Calculated properties

Mo3N4Ta3 (space group P4mm)
functional: SevenNet-l3i5 (machine-learned potential)
cell volume (10 atoms): 118.1 Å³

Cu2SSe3SnZn (space group P1)
functional: PET-OMat-S (machine-learned potential)
conventional cell volume (Z = 1): 183.5 Å³
volume per atom: 22.94 Å³

MoPt2Ti (space group P21/m)
functional: r²SCAN
unit cell volume: 369.8 Å³
number of atoms in the cell: 24
volume per atom: 15.41 Å³

Ca4F6O (space group P42/nmc)
functional: SevenNet-0 (machine-learned potential)
unit cell volume: 328.5 Å³
number of formula units Z: 2
volume per atom: 14.93 Å³

Mo3Re2V2 (space group C2/m)
functional: r²SCAN
volume of the unit cell (Z = 2): 206.0 Å³

ordered Ge0.25Si0.75 (space group P3m1)
functional: PET-OMAD-S (machine-learned potential)
cell volume V: 82.36 Å³
number of atoms in the cell: 4

TiVSi4 (space group Amm2)
functional: PBE
conventional cell volume (Z = 2): 165.5 Å³

GeSi (space group R-3m)
functional: SevenNet-0 (machine-learned potential)
unit cell volume (hexagonal axes): 262.4 Å³
number of formula units Z: 6

BiSbSe3 (space group R3m)
functional: PBE+D3(BJ)
conventional cell volume (hexagonal axes, 15 atoms): 407.9 Å³

B8CrFeLa2 (space group Amm2)
functional: PBEsol
unit cell volume: 251.2 Å³
number of formula units Z: 2

CuMnNi3O5 (space group Cm)
functional: r2SCAN+U
volume of the unit cell: 193.0 Å³
number of formula units Z: 2
volume per atom: 9.650 Å³

SrCa2O3 (space group P-3m1)
functional: r²SCAN
cell volume: 89.10 Å³
number of atoms in the cell: 6
volume per atom: 14.85 Å³

AgAu3Ca3 (space group Imm2)
functional: r²SCAN
cell volume V (14 atoms): 344.7 Å³

Rb2TlScF6 (space group Fm-3m)
functional: r2SCAN0
cell volume (40 atoms): 787.2 Å³
volume per atom: 19.68 Å³

Ir4Nb (space group I4/m)
functional: HSE06
unit cell volume: 146.0 Å³
number of atoms in the cell: 10

MoTa3 (space group Cmmm)
functional: r²SCAN
unit-cell volume: 138.9 Å³
number of atoms in the cell: 8

TiV2Nb2Cr2 (space group C2/m)
functional: r²SCAN
conventional cell volume (14 atoms): 204.0 Å³

Li2NiSi (space group F-43m)
functional: r²SCAN
conventional cell volume (16 atoms): 182.1 Å³

Ag3C6CdKN6 (space group P312)
functional: PBEsol
remark: doubtful: it relaxed to a cell whose proportions differ from the given one's by over 8%
unit cell volume: 330.8 Å³
number of atoms in the cell: 17

ordered YSi1.25Ge0.75 (space group C2)
functional: SevenNet-l3i5 (machine-learned potential)
conventional cell volume (24 atoms): 493.9 Å³

MgSc2TaS6 (space group P-1)
functional: r2SCAN+rVV10
conventional cell volume (Z = 6): 1214 Å³

Cs2H5KOZr (space group I4mm)
functional: PBEsol
unit cell volume (Z = 2): 399.3 Å³
volume per atom: 19.96 Å³

Sc3RhAl3Si2 (space group P-62m)
functional: r2SCAN+rVV10
volume of the unit cell: 151.8 Å³
number of formula units Z: 1

Ag3K4LiSe4 (space group I-42m)
functional: LDA
cell volume: 561.6 Å³
number of atoms in the cell: 24

C15 Cr2Zr (space group Fd-3m)
functional: r²SCAN
volume of the conventional unit cell: 356.8 Å³
number of formula units Z: 8

Al2PSb (space group R3m)
functional: optB88-vdW
volume of the unit cell (hexagonal axes): 604.7 Å³
number of formula units Z: 6
volume per atom: 25.20 Å³

hexagonal zinc telluride (space group P63mc)
functional: BLYP
unit cell volume (4 atoms): 127.9 Å³

Ag3GaI4 (space group Cmcm)
functional: r²SCAN
unit-cell volume (Z = 4): 1099 Å³
volume per atom: 34.35 Å³

C2NbSb (space group P63mc)
functional: PBE+D3(BJ)
unit-cell volume: 140.6 Å³
number of formula units Z: 2

AlInTe2 (space group R3m)
functional: TPSS
unit cell volume (hexagonal axes): 342.7 Å³
number of formula units Z: 3

Bi3Te2S (space group P-3m1)
functional: vdW-DF-cx
volume of the unit cell: 376.7 Å³
number of atoms in the cell: 12
volume per atom: 31.39 Å³

AuBa (space group Pnma)
functional: r²SCAN
unit-cell volume: 267.8 Å³
number of formula units Z: 4